Simulation summary

r2SCAN with HSE06 band edges run on K2Ca6Si4O15 (space group P2/c), Ca vacancy, site 2e at 0 0.7 0.25 (remark: further charges may be stable) finished: PL FWHM (300 K, electron capture, initial charge -1) = 0.78 eV
r2SCAN with HSE06 band edges run on orthorhombic YVO4 (space group Cmcm), interstitial H (H_i) finished: emission linewidth at room temperature for hole capture by the 0 charge state = 0.76 eV
r2SCAN+rVV10 with HSE06 band edges run on monoclinic SiSeS (space group P21/c), substitutional N impurity at the S site (NS) finished: PL FWHM (300 K, electron capture, initial charge 0) = 0.37 eV
r2SCAN+rVV10 with HSE06 band edges run on rhombohedral InAlAs2 (space group R3m), In vacancy defect (VIn) (remark: further charges may be stable) finished: emission linewidth at room temperature for hole capture by the 0 charge state = 0.27 eV
r2SCAN with HSE06 band edges run on Ca2VO4Cl (space group Pbcm), Cl vacancy (remark: further charges may be stable) finished: emission linewidth at room temperature for hole capture by the 0 charge state = 0.70 eV
r2SCAN+rVV10 with HSE06 band edges run on tetragonal Mg2TeSe (space group I-42d), substitutional Li impurity at the Mg site (LiMg) finished: PL FWHM (300 K, electron capture, initial charge 0) = 0.43 eV
r2SCAN with HSE06 band edges run on BaGeSi3O9 (space group P-6c2), N on O's site, site 6k at 0.41 0.26 0.25 finished: PL FWHM (300 K, electron capture, initial charge 0) = 0.84 eV
r2SCAN with HSE06 band edges run on tetragonal LiScO2 (space group I41/amd), Sc on the Li site (ScLi) (remark: further charges may be stable) finished: emission linewidth at room temperature for hole capture by the +1 charge state = 0.60 eV
r2SCAN with HSE06 band edges run on monoclinic ZrTiO4 (space group P2/c), O vacancy defect (VO), Wyckoff site 4g, x = 0.24, y = 0.08, z = 0.59 (remark: further charges may be stable) finished: emission linewidth at room temperature for hole capture by the +1 charge state = 0.58 eV
r2SCAN with HSE06 band edges run on tetragonal Ba2YTaO6 (space group I4/m), substitutional N impurity at the O site (NO), atomic position 4e: 0, 0, 0.26 finished: PL FWHM (300 K, electron capture, initial charge 0) = 0.69 eV
r2SCAN with HSE06 band edges run on monoclinic Sr2ScTaO6 (space group P21/c), substitutional Ti impurity at the Ta site (TiTa) (remark: further charges may be stable) finished: PL FWHM (300 K, electron capture, initial charge 0) = 0.65 eV
r2SCAN with HSE06 band edges run on wurtzite GaP, substitutional Sn impurity at the Ga site (SnGa) finished: emission linewidth at room temperature for hole capture by the 0 charge state = 0.22 eV
r2SCAN with HSE06 band edges run on chalcopyrite AgInS2, S on the In site (SIn) finished: emission linewidth at room temperature for hole capture by the -1 charge state = 0.24 eV
r2SCAN with HSE06 band edges run on tetragonal perovskite SrZrO3, O vacancy defect (VO), Wyckoff position 4a (0, 0, 0.25) (remark: further charges may be stable; The perfect crystal gains by a distortion that a defect or a carrier set off in another calculation, so it is probably unstable at 0 K, and these numbers are for the undistorted form) finished: emission linewidth at room temperature for hole capture by the +1 charge state = 0.69 eV
DD-RSH-CAM run on HfZrO4 (space group Cmmm), substitutional Ta impurity at the Zr site (TaZr) finished: emission linewidth at room temperature for hole capture by the 0 charge state = 0.79 eV
r2SCAN with HSE06 band edges run on trigonal BiGaTeO6 (space group P312), Ga on the Bi site (GaBi) finished: emission linewidth at room temperature for hole capture by the -1 charge state = 0.63 eV
r2SCAN with HSE06 band edges run on α-HfW2O8, substitutional Nb impurity at the Hf site (NbHf) (remark: further charges may be stable) finished: emission linewidth at room temperature for hole capture by the 0 charge state = 0.63 eV
r2SCAN with HSE06 band edges run on triclinic PtSi3P2 (space group P1), Pt vacancy defect (VPt), Wyckoff position 1a (0, 0, 0) finished: emission linewidth at room temperature for hole capture by the -1 charge state = 0.26 eV
r2SCAN with HSE06 band edges run on monoclinic BiSb3O9 (space group P21/m), substitutional W impurity at the Sb site (WSb), Wyckoff position 2a (0, 0, 0) (remark: further charges may be stable) finished: emission linewidth at room temperature for hole capture by the 0 charge state = 0.60 eV
r2SCAN with HSE06 band edges run on ZrSiO4 (space group I41/amd), N on O's site finished: PL FWHM (300 K, electron capture, initial charge 0) = 0.70 eV
r2SCAN with HSE06 band edges run on rutile TiO2 (space group P42/mnm), substitutional Co impurity at the Ti site (CoTi) finished: PL FWHM (300 K, electron capture, initial charge 0) = 0.52 eV
r2SCAN with HSE06 band edges run on tetragonal Al2MoO6 (space group P42/mnm), substitutional Si impurity at the Al site (SiAl) (remark: further charges may be stable) finished: emission linewidth at room temperature for hole capture by the 0 charge state = 0.61 eV
r2SCAN with HSE06 band edges run on NASICON-type RbZr2(PO4)3, substitutional N impurity at the O site (NO), 36f site at (0.05, 0.21, 0.2) finished: PL FWHM (300 K, electron capture, initial charge 0) = 0.87 eV
r2SCAN+rVV10 with HSE06 band edges run on tetragonal CuAlSnSe4 (space group I-4), substitutional N impurity at the Se site (NSe) (remark: further charges may be stable) finished: PL FWHM (300 K, electron capture, initial charge 0) = 0.25 eV